{"compound": "Ar2NaIF6", "space_group": "Fm-3m", "method": "DFT-r2SCAN", "magnetic moment per atom [μB per atom]": 0.0}
{"compound": "La3ScSb3", "space_group": "I4/mmm", "method": "r²SCAN+rVV10", "remark": "the magnetic order is undecided", "magnetic moment per atom [μB per atom]": 0.0}
{"compound": "double perovskite strontium magnesium molybdate", "space_group": "I4/m", "method": "r²SCAN+rVV10", "magnetic moment per atom [μB per atom]": 0.0}
{"compound": "Mg2Be2TiN4", "space_group": "R-3m", "method": "DFT-r2SCAN", "magnetic moment per atom [μB per atom]": 0.0}
{"compound": "Ti2Ta3N6", "space_group": "C2/m", "method": "DFT-r2SCAN", "magnetic moment per atom [μB per atom]": 0.0}
{"compound": "delafossite CuRhO2", "space_group": "R-3m", "method": "DFT-r2SCAN", "magnetic moment per atom [μB per atom]": 0.0}
{"compound": "titanium tetrafluoride", "space_group": "I4/mmm", "method": "r²SCAN+rVV10", "magnetic moment per atom [μB per atom]": 0.0}
{"compound": "SiONH", "space_group": "Ima2", "method": "DFT-PBE", "magnetic moment per atom [μB per atom]": 0.0}
{"compound": "Pd2InTe", "space_group": "Fm-3m", "method": "r²SCAN+rVV10", "magnetic moment per atom [μB per atom]": 0.0}
{"compound": "VI2Br", "space_group": "Cmcm", "method": "r²SCAN+rVV10", "magnetic moment per atom [μB per atom]": 0.5}
{"compound": "strontium magnesium fluoride", "space_group": "Cmc21", "method": "DFT-r2SCAN", "magnetic moment per atom [μB per atom]": 0.0}
{"compound": "K2CrO4", "space_group": "C2/m", "method": "DFT-r2SCAN", "magnetic moment per atom [μB per atom]": 0.0}
{"compound": "AgMgN", "space_group": "Fddd", "method": "r²SCAN+rVV10", "magnetic moment per atom [μB per atom]": 0.0}
{"compound": "TiSnF8", "space_group": "P2", "method": "r²SCAN+rVV10", "magnetic moment per atom [μB per atom]": 0.0}
{"compound": "NaLa2TaO6", "space_group": "R3", "method": "r²SCAN+rVV10", "magnetic moment per atom [μB per atom]": 0.0}
{"compound": "WMn2B2", "space_group": "Cmmm", "method": "DFT-r2SCAN", "magnetic moment per atom [μB per atom]": 0.7}
{"compound": "K2NaAlF6", "space_group": "Fm-3m", "method": "DFT-r2SCAN", "magnetic moment per atom [μB per atom]": 0.0}
{"compound": "NaZnAs", "space_group": "F-43m", "method": "r²SCAN+rVV10", "magnetic moment per atom [μB per atom]": 0.0}
{"compound": "CsSn2Br5", "space_group": "I4/mcm", "method": "DFT-r2SCAN", "magnetic moment per atom [μB per atom]": 0.0}
{"compound": "CsAl(CN2)2", "space_group": "I-42d", "method": "r²SCAN+rVV10", "magnetic moment per atom [μB per atom]": 0.0}
{"compound": "NaCl-type sodium bromide", "method": "DFT-r2SCAN", "magnetic moment per atom [μB per atom]": 0.0}
{"compound": "SmPd2In", "space_group": "Fm-3m", "method": "DFT-r2SCAN", "remark": "4f moments left out", "magnetic moment per atom [μB per atom]": 0.0}
{"compound": "AuInS2", "space_group": "R-3m", "method": "DFT-r2SCAN", "magnetic moment per atom [μB per atom]": 0.0}
{"compound": "LaNiGa3", "space_group": "I4mm", "method": "DFT-r2SCAN", "magnetic moment per atom [μB per atom]": 0.0}
{"compound": "HfSi2C3", "space_group": "R3m", "method": "DFT-PBE", "magnetic moment per atom [μB per atom]": 0.0}
{"compound": "KBaBi", "space_group": "P-62m", "method": "DFT-r2SCAN", "magnetic moment per atom [μB per atom]": 0.0}
{"compound": "CsAgTiO3", "space_group": "C2/c", "method": "DFT-HSE06", "magnetic moment per atom [μB per atom]": 0.0}
{"compound": "RbBiF4", "space_group": "P21", "method": "rev-vdW-DF2", "magnetic moment per atom [μB per atom]": 0.0}
{"compound": "KLi4Eu2Sb4", "space_group": "Immm", "method": "DFT-r2SCAN", "magnetic moment per atom [μB per atom]": 0.0}
{"compound": "Mg3Ga", "space_group": "Pm-3m", "method": "DFT-PBE", "magnetic moment per atom [μB per atom]": 0.0}
{"compound": "NiBeAs", "space_group": "F-43m", "method": "DFT-r2SCAN", "magnetic moment per atom [μB per atom]": 0.0}
{"compound": "IrO2Cl", "space_group": "Cmcm", "method": "DFT-r2SCAN", "remark": "the magnetic order is undecided", "magnetic moment per atom [μB per atom]": 0.1}